Computed values

hexagonal intermetallic TiRhAl2 (P-6m2) / LDA (VWN) / calculated band gap 0.00 eV
triclinic Co2P2O7 (P-1) / HSE06 / calculated band gap 4.87 eV
tetragonal zirconium tungsten titanium carbide (Zr2W3TiC6) (P4mm), (100) plane strained biaxially by +2% / vdW-DF / calculated band gap 0.00 eV
ScInS2 (R3m) / HSE06 / calculated band gap 0.89 eV
orthorhombic C6H4Ag2N8 (Pna21) / HSE06 / calculated band gap 2.84 eV
Ti2NbSiGe5 (C2), at 2 GPa / HSE03 / calculated band gap 0.00 eV
monoclinic InAl2P2As(010) (Cm), d_slab = 10.0 Å / LAK / calculated band gap 1.69 eV
rhombohedral rubidium uranium neptunium oxide (Rb2U3NpO12) (R-3m) / r2SCAN / calculated band gap 0.00 eV
ZnIn2TeS3 (P1) / r²SCAN+rVV10 / calculated band gap 1.52 eV
TaRuB (Pbam) / r2SCAN / calculated band gap 0.00 eV
orthorhombic TlLa2SbO7 (Imma) / HSE06 / calculated band gap 2.78 eV
trigonal Li2SiF6 (P321), cell parameters taken from Li2GeF6 / PBEsol / calculated band gap 7.98 eV
trigonal Pb3Hg3S2Te4 (P3m1), cell parameters taken from Cd3Hg3S2Te4 / r2SCAN / calculated band gap 0.00 eV
monoclinic barium thallium indium antimonide (Ba4TlIn3Sb4) (Cm) / HSE06 / calculated band gap 0.54 eV
CaSnSb2O8 (C2/m), on the lattice of CaSnAs2O8 / vdW-DF-cx / calculated band gap 1.10 eV
monoclinic yttrium zirconium nitride (Y2Zr2N3) (C2/m), (001) facet, d_slab = 16.6 Å / LDA / calculated band gap 0.00 eV
fluorite CdF2 (Fm-3m), on the r2SCAN structure / G0W0 from r²SCAN / calculated band gap 6.45 eV [measured: band gap 8.0 eV (approximate value)]
triclinic C10H14CoN8O2 (P-1) / HSE06 / calculated band gap 4.35 eV
Sr8RuIr3 (Pm-3m), +2% uniaxial strain along [111] / HSE06 / calculated band gap 0.00 eV
trigonal ordered Cs0.5Rb0.5PbAs (P3m1) / HSE06 / calculated band gap 0.69 eV
monoclinic ordered Al2As0.5Sb0.5Bi (P2/m), pressurized to 1 GPa / HSE06 / calculated band gap 0.00 eV
orthorhombic intermetallic W2CuPd3 (Pmm2) / HSE06 / calculated band gap 0.00 eV
monoclinic ordered Ga0.75Al0.25P0.25Sb0.75 (Cm), (010) plane strained biaxially by +2%, remaining dimensions unchanged / mBEEF / calculated band gap 0.21 eV
orthorhombic Be4Te3O (Amm2) / PBEsol / calculated band gap 0.00 eV
tetragonal Ni5GeP (P4/mmm) / r2SCAN / calculated band gap 0.00 eV
orthorhombic radium europium nickel oxide (RaEu2NiO5) (Immm) / HSE06 / calculated band gap 2.52 eV
orthorhombic ordered LiSn0.5Ge0.5Te2 (Fmm2) / optB88-vdW / calculated band gap 0.00 eV
trigonal titanium tin sulfide (TiSnS4) (P3m1), (0001) plane strained biaxially by -3% / rVV10 / calculated band gap 0.24 eV
tetragonal intermetallic HfZn3 (P4/mmm) / HSEsol+SOC / calculated band gap 0.00 eV
rhombohedral Sr6ScAl(BO3)6 (R-3) / r2SCAN / calculated band gap 5.37 eV
Ac5RuS4 (C2/m) / r2SCAN / calculated band gap 0.00 eV
tetragonal Sb3O4Br (P4/mmm) / HSE06 / calculated band gap 1.52 eV